DFT results

CoMoNb₂ (P4/mmm) | r2SCAN | volume 15.7 Å³ per atom
Y2Zn2TaN5 (Cm) | r2SCAN | volume 13.1 Å³ per atom
Sn₂InNaSb₄ (I4̄) | r2SCAN | volume 36.5 Å³ per atom
SrCaAl2Si2N6 (P1) | r2SCAN | volume 12.0 Å³ per atom
Al₃CuTb₁₂ (Im3̄m) | r2SCAN | volume 26.6 Å³ per atom
IrRhLa₄Te₂ (P2/m) | r2SCAN+rVV10 | volume 29.9 Å³ per atom
W₂ZnCaNa₈N₈ (C2) | HSE06 | volume 14.9 Å³ per atom
ordered Zr₂.₅Ti₀.₅In₂ (P4/mmm) | r2SCAN | volume 21.7 Å³ per atom
Fe₂KP₂ (I4/mmm) | r2SCAN | volume 19.6 Å³ per atom
Mn6TaO12 (R-3) | r2SCAN+U | volume 10.6 Å³ per atom
AlMoB₄ (Immm) | r2SCAN | volume 8.6 Å³ per atom
Al₃AgTi (P3m1) | r2SCAN-L | volume 18.1 Å³ per atom